At the DFT (PBEsol) level, Li2CdSiTe2Se2 (C2) shows a volume of the conventional unit cell (Z = 2) of 420.0 Å³. According to HSE06 hybrid DFT, Be5CN2 (P63mc) has a unit-cell volume of 108.3 Å³, a number of atoms in the cell of 16 and a volume per atom of 6.770 Å³. According to r2SCAN+rVV10, PbEu2SnTe4 (P4/mmm) has a volume of the unit cell (Z = 1) of 272.4 Å³. At the PET-OMat-S (machine-learned potential) level, Fe2GeSi (P21) shows a unit cell volume of 94.24 Å³, a number of formula units Z of 2 and a volume per atom of 11.78 Å³. At the DFT (PBEsol) level, Nb4CrN5 (I4/mmm) (remark: not the ground state) shows a cell volume (20 atoms) of 203.8 Å³. According to DFT (PBE), BaSrPd4Sb4 (C2/m) has a volume of the unit cell (20 atoms) of 498.8 Å³ and a volume per atom of 24.94 Å³. At the r2SCAN meta-GGA level, Cs3Cr2H9 (P63/mmc) shows a cell volume V (Z = 2) of 535.1 Å³. According to PET-OMat-S (machine-learned potential), CoPtAs (P4/nmm) has a conventional cell volume of 84.68 Å³ and a number of formula units Z of 2. According to SCAN, Ti2AgCu (P4mm) has a unit cell volume of 61.39 Å³ and a number of atoms in the cell of 4. At the r2SCAN meta-GGA level, Ta2MoTc2 (Cmmm) shows a unit cell volume (20 atoms) of 317.8 Å³. According to r2SCAN+U, PbCuF4 (I4/mcm) has a cell volume (Z = 4) of 352.8 Å³. At the PET-OMat-S (machine-learned potential) level, ScNbO4 (Cmmm) shows a unit cell volume (12 atoms) of 147.7 Å³. According to AM05, VSi (Cmmm) has a unit cell volume (Z = 2) of 50.34 Å³. At the PET-OMat-S (machine-learned potential) level, Y2RuFe3 (P63/mmc) shows a cell volume of 194.7 Å³ and a number of formula units Z of 2. At the r2SCAN meta-GGA level, TlV2O5 (P4/n) shows a unit cell volume (Z = 2) of 278.9 Å³. According to rev-vdW-DF2, AuPS4 (P-1) has a unit cell volume (12 atoms) of 305.3 Å³. At the r2SCAN meta-GGA level, CsLi2F3 (Cmc21) shows a volume of the unit cell of 343.7 Å³ and a number of atoms in the cell of 24. At the HISS level, Y3In4Al2 (C2/m) shows a conventional cell volume of 423.8 Å³, a number of formula units Z of 2 and a volume per atom of 23.55 Å³. At the r2SCAN meta-GGA level, AgInSnTe3Se (P1) shows a cell volume (7 atoms) of 235.5 Å³. According to r2SCAN+SOC, V6IrAu (Pm-3) has a unit cell volume of 110.0 Å³ and a number of formula units Z of 1. According to r2SCAN meta-GGA, Ba2Pd3Sb4 (I4/mmm) has a volume of the conventional unit cell (36 atoms) of 970.6 Å³. According to PET-OMat-S (machine-learned potential), In5PAs4 (R3m) has a unit cell volume (hexagonal axes) of 870.3 Å³ and a number of formula units Z of 3. At the PET-OMat-S (machine-learned potential) level, Ta2NbAl6 (C222) shows a conventional cell volume (18 atoms) of 303.5 Å³. At the r2SCAN meta-GGA level, SnHg2ZnTe4 (R3m) shows a volume of the conventional unit cell (hexagonal axes, 24 atoms) of 865.2 Å³ and a volume per atom of 36.05 Å³. According to r2SCAN+rVV10, TiPtSi (P-62m) has a cell volume (9 atoms) of 132.7 Å³. At the r2SCAN meta-GGA level, Ni7B3 (P63mc) shows a unit cell volume of 178.8 Å³ and a number of atoms in the cell of 20. At the HISS level, L12 NbCo3 shows a conventional cell volume (Z = 1) of 45.29 Å³. At the DFT (PBEsol) level, La3CuSn2 (Pnma) shows a volume of the conventional unit cell (24 atoms) of 683.0 Å³. At the r2SCAN meta-GGA level, Ti3Tc2Ga (P4/mmm) shows a unit cell volume of 90.48 Å³, a number of atoms in the cell of 6 and a volume per atom of 15.08 Å³. At the r2SCAN meta-GGA level, Os3Ge7 (Im-3m) shows a volume of the conventional unit cell of 664.8 Å³, a number of formula units Z of 4 and a volume per atom of 16.62 Å³. According to HSE06 hybrid DFT, Li2CuBN2 (I4/mmm) has a conventional cell volume (Z = 2) of 124.8 Å³. At the SOGGA level, SrAg3 (P63/mmc) shows a volume of the conventional unit cell of 187.6 Å³, a number of formula units Z of 2 and a volume per atom of 23.45 Å³.